Calculated properties

[r²SCAN+rVV10] C₃H₄Cl₂N₄O₄ [#9]: effective mass of holes at 20° to the a-axis = 15 m0, hole mass mh at 8 degrees from [101] = 31 m0
[DFT (r2SCAN)] omeiite (OsAs₂) [#58]: energy above hull (E_hull) = 0.0 meV/atom, E_coh = 4.90 eV atom⁻¹, density ρ = 11.04 g/cm3, heat of formation with spin-orbit effects included = -0.269 eV atom⁻¹ [experiment: density 11.191 g/cm³ (loellingite)]
[DFT (r2SCAN)] Mg₅Rh₆Zn [#71]: D(EF) = 0.48 per eV per atom
[DFT (r2SCAN)] Os/AlN(0001̄) contact: areal energy density of the interface = 3.07 J/m²
[DFT (r2SCAN)] Ca₄Ga₂Al [#166]: unscreened intraband plasma energy = 3.06 eV, smallest principal Drude plasma energy ħω_p = 2.66 eV, lowest plasmon frequency = 11.11 eV, plasmonic quality factor −ε1/ε2 at 633 nm = 0.23, solar-weighted absorptance of an optically thick sample = 41 %, T_vis of a 10 nm film = 28 %
[r²SCAN+rVV10] ReNi₈ [#139]: V/N = 10.7 A^3/atom
[r²SCAN+rVV10] amorphous Si₀.₆₄Al₀.₂Ti₀.₁₆O₁.₉ (remark: a learned potential made the glass): vibrational specific heat (harmonic, T = 500 K) = 0.945 J/(g K), vibrational specific heat (harmonic, T = 600 K) = 1.00 J/(g K)
[DFT (r2SCAN)] ScTa2NbC4 [P2/m]: Sc 3d projected DOS at the Fermi level (states/eV per Sc atom) = 0.20, Ta 5d projected DOS at the Fermi level (states/eV per Ta atom) = 0.37, Nb 4d projected DOS at the Fermi level (states/eV per Nb atom) = 0.55, C 2p projected DOS at the Fermi level (states/eV per C atom) = 0.15
[DFT (r2SCAN)] MoNi₄P [#11] (remark: the magnetic order is undecided): largest local moment = 0.68 Bohr magnetons, μ0M = 0.23 T, Fermi-level spin polarization magnitude = 54 %, energetic preference for ferromagnetism over the lowest-lying alternative ordering = 2 meV per magnetic atom
[r²SCAN+U] Ac3CuMn2O9 [P-3m1]: average Bader volume of Cu = 8.2 Å³, average Bader volume of Mn = 6.7 Å³, average Bader volume of Ac = 19.7 Å³, average Bader volume of O = 11.4 Å³
[HISS] AgSn₂ [#140], keeping the AgIn₂ lattice: electronic density of states near the Fermi level (within about 0.2 eV) = 0.360 states/eV per atom
[DFT (r2SCAN)] plutonium diselenide [#129]: energy width ΔE of the hyperbolic window = 0.90 eV, mean imaginary dielectric constant ε₂ due to interband transitions at wavelengths of 800 to 2500 nm = 11
[r²SCAN+rVV10 with HSE06 band edges] Cu₂In₂Te₃S [#5], Sn on the In site: no-phonon line energy for hole trapping by the defect in charge state 0 = 0.69 eV, Franck-Condon shift dFC for capture of a hole by a center of charge 0 = 0.22 eV, ⟨ħω⟩ (h⁺ capture, initial q = 0) = 18 meV, lower bound on the Huang–Rhys factor S for hole capture in charge state 0 = 12.4, ΔEb (classical, nonradiative hole capture, q = 0) = 0.25 eV, free-to-bound emission peak (radiative hole capture, initial q = 0) = 0.47 eV
[r²SCAN shifted to the HSE06 gap] PbYbF₅ [#15]: static refractive index n(0) = 1.62, ε_inf = 2.61, refractive index at 589 nm = 1.63, birefringence in the long-wavelength limit = 0.016, birefringence value (Δn) at λ = 589 nm = 0.017, Abbe's number = 91
[HISS] K2InTlI6 [R3]: computed VBM–CBM gap = 2.25 eV
[the study of adsorption in HSE06+D4 (starting from r²SCAN's structures)] α-Fe2O3 [R-3c], (01-12) surface, slab: large: adsorption energy E_ads of OH calculated using HSE06 with the D4 dispersion correction = 1.65 eV